Simulation summary

We ran r²SCAN on orthorhombic Y2Ni2Sn (No. 65) (remark: metallic, and in good metals electrons carry most of the heat) and found that its bulk over shear modulus is 2.60, its longitudinal sound speed is 4.47 km/s, its transverse sound speed is 2.26 km/s, its mean sound speed is 2.53 km/s, its Debye temperature is 277 K and its minimum lattice thermal conductivity is 0.67 W/(m K). When a Se atom occupying an O lattice site (next to 1 Al) in tetragonal Ca3Al2O6 (No. 139) (1 in 30) is calculated with PBEsol, the calculated widest gap near the Fermi level is 2.582 eV and the calculated gap between filled and empty levels is 2.582 eV.